Calculated properties

Compound  Symmetry  Method  Result
Cu2CdSnSe2S2  Fmm2  r²SCAN  per-atom electron population of the occupied Cu(3d) states 9.8; VBM-referenced center of mass of the occupied Cu 3d partial DOS -1.82 eV; per-atom electron population of the occupied Cd(4d) states 10; VBM-referenced center of mass of the occupied Cd 4d partial DOS -8.97 eV; per-atom electron population of the occupied Sn(5s) states 1.3; VBM-referenced center of mass of the occupied Sn 5s partial DOS -8.81 eV
intermetallic V9Ga2Sn  Pmmm  r²SCAN  per-atom electron population of the occupied Sn(5s) states 1.3; EF-referenced center of mass of the occupied Sn 5s partial DOS -8.73 eV; per-atom electron population of the occupied Sn(5p) states 3.2; EF-referenced center of mass of the occupied Sn 5p partial DOS -3.51 eV
NbPd6Au5  Cmmm  r²SCAN  per-atom electron population of the occupied Nb(4d) states 3.9; EF-referenced center of mass of the occupied Nb 4d partial DOS -3.44 eV; per-atom electron population of the occupied Pd(4d) states 9.3; EF-referenced center of mass of the occupied Pd 4d partial DOS -2.76 eV; per-atom electron population of the occupied Au(5d) states 9.7; EF-referenced center of mass of the occupied Au 5d partial DOS -4.37 eV
Na2Al(CO3)(PO4)  P21/m  r²SCAN  per-atom electron population of the occupied Al(3p) states 0.7; VBM-referenced center of mass of the occupied Al 3p partial DOS -5.37 eV; per-atom electron population of the occupied C(2p) states 1.4; VBM-referenced center of mass of the occupied C 2p partial DOS -5.45 eV; per-atom electron population of the occupied P(3p) states 1.1; VBM-referenced center of mass of the occupied P 3p partial DOS -5.40 eV
intermetallic Zr2PdCu  P4/mmm  r²SCAN  per-atom electron population of the occupied Zr(4d) states 3.1; EF-referenced center of mass of the occupied Zr 4d partial DOS -2.16 eV; per-atom electron population of the occupied Pd(4d) states 9.2; EF-referenced center of mass of the occupied Pd 4d partial DOS -3.97 eV; per-atom electron population of the occupied Cu(3d) states 9.7; EF-referenced center of mass of the occupied Cu 3d partial DOS -3.24 eV
sodium magnesium tantalum oxide (Na3Mg2TaO6)  C2/m  r²SCAN  per-atom electron population of the occupied Ta(5d) states 2.4; VBM-referenced center of mass of the occupied Ta 5d partial DOS -3.27 eV; per-atom electron population of the occupied O(2p) states 5.2; VBM-referenced center of mass of the occupied O 2p partial DOS -1.61 eV
Y4CN  Imma  r²SCAN  per-atom electron population of the occupied Y(4d) states 1.8; EF-referenced center of mass of the occupied Y 4d partial DOS -1.85 eV; per-atom electron population of the occupied C(2p) states 3.3; EF-referenced center of mass of the occupied C 2p partial DOS -2.17 eV; per-atom electron population of the occupied N(2p) states 4.2; EF-referenced center of mass of the occupied N 2p partial DOS -3.61 eV
RbCoOSe  P21  r²SCAN+rVV10  per-atom electron population of the occupied Rb(4p) states 6.0; VBM-referenced center of mass of the occupied Rb 4p partial DOS -11.70 eV; per-atom electron population of the occupied Co(3d) states 7.3; VBM-referenced center of mass of the occupied Co 3d partial DOS -2.84 eV; per-atom electron population of the occupied O(2p) states 5.2; VBM-referenced center of mass of the occupied O 2p partial DOS -4.67 eV
Sc2MoRu3  Cmmm  r²SCAN  per-atom electron population of the occupied Sc(3d) states 1.8; EF-referenced center of mass of the occupied Sc 3d partial DOS -2.45 eV; per-atom electron population of the occupied Mo(4d) states 5.0; EF-referenced center of mass of the occupied Mo 4d partial DOS -3.41 eV; per-atom electron population of the occupied Ru(4d) states 7.4; EF-referenced center of mass of the occupied Ru 4d partial DOS -2.71 eV
SrAl2TeO6  C2/c  r²SCAN  per-atom electron population of the occupied O(2p) states 5.2; VBM-referenced center of mass of the occupied O 2p partial DOS -2.77 eV
C3H6BiI2NS2  C2/c  r²SCAN+rVV10  per-atom electron population of the occupied Bi(6p) states 2.1; VBM-referenced center of mass of the occupied Bi 6p partial DOS -2.83 eV; per-atom electron population of the occupied C(2p) states 2.7; VBM-referenced center of mass of the occupied C 2p partial DOS -5.19 eV; per-atom electron population of the occupied S(3p) states 4.2; VBM-referenced center of mass of the occupied S 3p partial DOS -1.97 eV
K4SnTe2Se2  Pnma  r²SCAN+rVV10  per-atom electron population of the occupied K(3p) states 6.0; VBM-referenced center of mass of the occupied K 3p partial DOS -13.39 eV; per-atom electron population of the occupied Sn(5s) states 1.3; VBM-referenced center of mass of the occupied Sn 5s partial DOS -7.39 eV; per-atom electron population of the occupied Sn(5p) states 2.3; per-atom electron population of the occupied Te(5s) states 1.8
PbReO4F  C2/m  r²SCAN+rVV10  per-atom electron population of the occupied O(2p) states 4.7; VBM-referenced center of mass of the occupied O 2p partial DOS -2.79 eV; per-atom electron population of the occupied F(2p) states 5.6; VBM-referenced center of mass of the occupied F 2p partial DOS -2.15 eV
Cu2PdGeS4  I-42m  r²SCAN  per-atom electron population of the occupied Ge(4p) states 2.2; per-atom electron population of the occupied S(3p) states 4.7; EF-referenced center of mass of the occupied S 3p partial DOS -4.26 eV
intermetallic La8Co3Ir2  C2/m  r²SCAN  per-atom electron population of the occupied Ir(5d) states 8.0; EF-referenced center of mass of the occupied Ir 5d partial DOS -2.80 eV
Rb5RuO4F2  Amm2  r²SCAN  per-atom electron population of the occupied Rb(4p) states 6.0; VBM-referenced center of mass of the occupied Rb 4p partial DOS -12.18 eV; per-atom electron population of the occupied Ru(4d) states 5.7; VBM-referenced center of mass of the occupied Ru 4d partial DOS -5.12 eV; per-atom electron population of the occupied O(2p) states 4.9; VBM-referenced center of mass of the occupied O 2p partial DOS -4.39 eV
Sc6GaAs2S3  C2/m  r²SCAN  per-atom electron population of the occupied As(4s) states 1.6; EF-referenced center of mass of the occupied As 4s partial DOS -11.48 eV; per-atom electron population of the occupied As(4p) states 4.0; EF-referenced center of mass of the occupied As 4p partial DOS -3.30 eV; per-atom electron population of the occupied S(3p) states 4.8; EF-referenced center of mass of the occupied S 3p partial DOS -5.16 eV
Cs2ReO2S2  C2/c  r²SCAN+rVV10  per-atom electron population of the occupied Cs(5p) states 6.0; VBM-referenced center of mass of the occupied Cs 5p partial DOS -8.98 eV; per-atom electron population of the occupied Re(5d) states 4.5; VBM-referenced center of mass of the occupied Re 5d partial DOS -5.61 eV; per-atom electron population of the occupied O(2p) states 4.8; VBM-referenced center of mass of the occupied O 2p partial DOS -5.27 eV
intermetallic ZnGa5  P4/mmm  r²SCAN  per-atom electron population of the occupied Zn(3d) states 10; EF-referenced center of mass of the occupied Zn 3d partial DOS -7.83 eV; per-atom electron population of the occupied Ga(4s) states 1.3; EF-referenced center of mass of the occupied Ga 4s partial DOS -5.32 eV; per-atom electron population of the occupied Ga(4p) states 1.9; EF-referenced center of mass of the occupied Ga 4p partial DOS -4.50 eV
barium copper fluoride (BaCuF6)  P-1  r²SCAN  per-atom electron population of the occupied Ba(5p) states 6.0; VBM-referenced center of mass of the occupied Ba 5p partial DOS -8.81 eV; per-atom electron population of the occupied Cu(3d) states 8.6; VBM-referenced center of mass of the occupied Cu 3d partial DOS -4.24 eV; per-atom electron population of the occupied F(2p) states 5.6; VBM-referenced center of mass of the occupied F 2p partial DOS -2.04 eV
erbium nickel silicide (ErNiSi3)  Cmmm  r²SCAN  per-atom electron population of the occupied Er(5d) states 2.4; EF-referenced center of mass of the occupied Er 5d partial DOS -3.11 eV; per-atom electron population of the occupied Ni(3d) states 8.9; EF-referenced center of mass of the occupied Ni 3d partial DOS -2.96 eV; per-atom electron population of the occupied Si(3p) states 2.9; EF-referenced center of mass of the occupied Si 3p partial DOS -3.98 eV
potassium cerium uranium selenide (K3Ce2USe6)  C2/m  r²SCAN+rVV10  per-atom electron population of the occupied U(5f) states 3.2; VBM-referenced center of mass of the occupied U 5f partial DOS -0.12 eV; per-atom electron population of the occupied Se(4p) states 4.8; VBM-referenced center of mass of the occupied Se 4p partial DOS -3.16 eV
barium erbium zinc oxide (BaEr2ZnO5)  Pnma  r²SCAN  per-atom electron population of the occupied Ba(5p) states 5.9; VBM-referenced center of mass of the occupied Ba 5p partial DOS -11.35 eV; per-atom electron population of the occupied Er(5d) states 1.3; VBM-referenced center of mass of the occupied Er 5d partial DOS -2.97 eV; per-atom electron population of the occupied Zn(3d) states 9.9; VBM-referenced center of mass of the occupied Zn 3d partial DOS -5.15 eV
zirconium iridium aluminum silicide (Zr3IrAl3Si2)  P-62m  r²SCAN  per-atom electron population of the occupied Si(3p) states 3.0; EF-referenced center of mass of the occupied Si 3p partial DOS -3.78 eV